Simulation summary

GGA-PBEsol gives Y₂Au₂Ga (Cmmm, orthorhombic) a frequency of the lowest Γ-point optical mode (negative values denote imaginary frequencies) of 64.23 cm⁻¹.
HSE gives Y₂ScZn (P4mm, tetragonal) a frequency of the lowest Γ-point optical mode (negative values denote imaginary frequencies) of 97.88 cm⁻¹.
GGA-PBEsol gives BeZn₃Te₄ (I-42m, tetragonal) (+2% (001) biaxial strain) a frequency of the lowest Γ-point optical mode (negative values denote imaginary frequencies) of 60.63 cm⁻¹, an orientationally averaged electronic relative permittivity εr,∞ of 8.680, a long-wavelength refractive index n∞ averaged over polarisation directions of 2.946 and a birefringence (ne − no) of -0.058.
PET-OMat-S (machine-learned potential) predicts that Mg₂Zn₃CdS₂Se₄ (P1, triclinic) (ε_biax = -4.5% in the (100) plane, all other strains zero) has a frequency of the lowest Γ-point optical mode (negative values denote imaginary frequencies) of 40.82 cm⁻¹.
HSE gives TiRu2AgAl2 (Cmmm) a frequency of the lowest Γ-point optical mode (negative values denote imaginary frequencies) of 128.4 cm⁻¹.
PET-OMAD-S (machine-learned potential) gives Pd₃Sn (Pmmn, orthorhombic) a frequency of the lowest Γ-point optical mode (negative values denote imaginary frequencies) of 73.67 cm⁻¹.
MACE-MPA-0 (machine-learned potential) gives AgInSnTe4 (I-4) a frequency of the lowest Γ-point optical mode (negative values denote imaginary frequencies) of 35.77 cm⁻¹.
r²SCAN gives MnGa₂S₄ (I-4, tetragonal) (ε_biax = +3% in the (001) plane, all other strains zero) a frequency of the lowest Γ-point optical mode (negative values denote imaginary frequencies) of 106.4 cm⁻¹.
HSE gives CoCu₃ (Pm-3m, cubic) a frequency of the lowest Γ-point optical mode (negative values denote imaginary frequencies) of 168.3 cm⁻¹.
GGA-PBEsol gives CuAgCdSnS₄ (I-4, tetragonal) a frequency of the lowest Γ-point optical mode (negative values denote imaginary frequencies) of 44.49 cm⁻¹.
PET-OMat-S (machine-learned potential) predicts that TiNi₆Si (P4/mmm, tetragonal) has a frequency of the lowest Γ-point optical mode (negative values denote imaginary frequencies) of 147.5 cm⁻¹.
SevenNet-l3i5 (machine-learned potential) predicts that MnPtNi₄ (Cmmm, orthorhombic) (ε_[100] = -0.75%, uniaxial) has a frequency of the lowest Γ-point optical mode (negative values denote imaginary frequencies) of 116.8 cm⁻¹.
HSE06+D3(BJ) gives H₂InBr₅ (P1, triclinic) (in the unit cell of H₂GaBr₅) a frequency of the lowest Γ-point optical mode (negative values denote imaginary frequencies) of 38.50 cm⁻¹.
GGA-PBEsol gives La₃RhTe₂ (I4/mmm, tetragonal) a frequency of the lowest Γ-point optical mode (negative values denote imaginary frequencies) of 43.65 cm⁻¹.
r²SCAN gives Cs₂Mg₂PBi (P4mm, tetragonal) a frequency of the lowest Γ-point optical mode (negative values denote imaginary frequencies) of 50.10 cm⁻¹, an isotropic average of the lattice thermal conductivity tensor at room temperature of 1.647 W/(m K), a κ_lat ⊥ c at room temperature of 2.194 W/(m K), a c-axis phonon thermal conductivity κph at room temperature of 0.554 W/(m K) and an orientation-averaged phonon thermal conductivity at room temperature for isotopically pure material of 1.657 W/(m K).
GGA-PBEsol gives Hf₂Zr₂C (P-3m1, trigonal) a frequency of the lowest Γ-point optical mode (negative values denote imaginary frequencies) of 53.53 cm⁻¹, a phonon-limited in-plane resistivity ρab at room temperature of 41.79 μΩ·cm, a c-axis resistivity due to electron-phonon scattering at room temperature of 88.49 μΩ·cm, an electron-phonon coupling parameter of 0.531 and an electron MFP at room temperature of 3.923 nm.
GGA-PBEsol gives IrCo3GeSi3 (R3) a frequency of the lowest Γ-point optical mode (negative values denote imaginary frequencies) of 137.7 cm⁻¹.
SevenNet-l3i5 (machine-learned potential) gives In3AlSb2As2 (C2) (at 1 GPa) a frequency of the lowest Γ-point optical mode (negative values denote imaginary frequencies) of 45.52 cm⁻¹.
r²SCAN predicts that Ga₄Al₃NP₆ (R3m, rhombohedral) has a frequency of the lowest Γ-point optical mode (negative values denote imaginary frequencies) of 47.10 cm⁻¹.
GGA-PBEsol predicts that BaSrSbF (P4/nmm, tetragonal) (in the unit cell of BaSrBiF) has a frequency of the lowest Γ-point optical mode (negative values denote imaginary frequencies) of 27.59 cm⁻¹.
DFT-LDA gives stannite-type Cu₂HgGeTe₄ a frequency of the lowest Γ-point optical mode (negative values denote imaginary frequencies) of 38.99 cm⁻¹.
r²SCAN gives Ag2ZnSnS4 (I-4) (at 8 GPa) a frequency of the lowest Γ-point optical mode (negative values denote imaginary frequencies) of -30.66 cm⁻¹.
PET-MAD-S 1.6 (machine-learned potential) predicts that Pb3SnTe4 (C2/m) has a frequency of the lowest Γ-point optical mode (negative values denote imaginary frequencies) of 28.84 cm⁻¹.
r²SCAN gives AlBN₂ (P-4m2, tetragonal) a frequency of the lowest Γ-point optical mode (negative values denote imaginary frequencies) of 246.9 cm⁻¹, an isotropic average of the lattice thermal conductivity tensor at room temperature of 123.4 W/(m K), a κ_lat ⊥ c at room temperature of 142.9 W/(m K), a c-axis phonon thermal conductivity κph at room temperature of 84.54 W/(m K) and an orientation-averaged phonon thermal conductivity at room temperature for isotopically pure material of 127.1 W/(m K).
PET-MAD-S 1.6 (machine-learned potential) gives CdHgSTe (Pmm2) a frequency of the lowest Γ-point optical mode (negative values denote imaginary frequencies) of 15.63 cm⁻¹.
PET-OMAD-S (machine-learned potential) predicts that Mg₃MoP₄ (Pmn2₁, orthorhombic) (ε_[100] = -0.5%, uniaxial) has a frequency of the lowest Γ-point optical mode (negative values denote imaginary frequencies) of 47.59 cm⁻¹.
HSE predicts that CsSnH2Br (Cm) has a frequency of the lowest Γ-point optical mode (negative values denote imaginary frequencies) of 32.73 cm⁻¹.
PET-OMat-S (machine-learned potential) predicts that VNiPt₂ (P4/mmm, tetragonal) has a frequency of the lowest Γ-point optical mode (negative values denote imaginary frequencies) of 88.08 cm⁻¹.
PET-OMAD-S (machine-learned potential) predicts that Au₂Hg₂Sc₂TeS₅ (P1, triclinic) has a frequency of the lowest Γ-point optical mode (negative values denote imaginary frequencies) of 24.74 cm⁻¹.
r²SCAN gives Pb₂SnSiAs₄ (I-4, tetragonal) a frequency of the lowest Γ-point optical mode (negative values denote imaginary frequencies) of 30.57 cm⁻¹.
GGA-PBEsol predicts that TaNiSi (F-43m) (+1% biaxial strain in the (001) plane) has a frequency of the lowest Γ-point optical mode (negative values denote imaginary frequencies) of 231.5 cm⁻¹, a phonon-limited in-plane resistivity ρab at room temperature of 62.25 μΩ·cm, a c-axis resistivity due to electron-phonon scattering at room temperature of 59.99 μΩ·cm, an electron-phonon coupling parameter of 1.020 and an electron MFP at room temperature of 1.708 nm.
GGA-PBEsol predicts that Pb₃ZnS₂Se₂ (R3m, rhombohedral) (in the unit cell of Pb₃CdS₂Se₂) has a frequency of the lowest Γ-point optical mode (negative values denote imaginary frequencies) of -39.12 cm⁻¹.